Computed values

FeCo4Ni7 [P4/mmm] by r2SCAN meta-GGA -> cell volume V 128.4 Å³, number of formula units Z 1
rhombohedral B2NP [R3m] by GGA-PBEsol -> cell volume V (hexagonal axes) 104.5 Å³, number of atoms in the cell 12
trigonal YFeAlSi2 [P3m1] by r2SCAN meta-GGA -> cell volume V 95.45 Å³, number of atoms in the cell 5
monoclinic Na2MnTcO4 [P2/m] by r2SCAN+U -> cell volume V 90.48 Å³, number of atoms in the cell 8
orthorhombic Mn3CuZn4 [Cmmm] by GGA-PBEsol -> cell volume V (16 atoms) 202.0 Å³
TaAlC2 [P4/mmm] by AM05 -> cell volume V (Z = 1) 41.33 Å³, volume per atom 10.33 Å³
YZnSn2 [P4/nmm] by DFT-LDA -> cell volume V (8 atoms) 174.0 Å³
orthorhombic LiNiZn [Cmmm] by r2SCAN meta-GGA -> cell volume V 144.4 Å³, number of formula units Z 4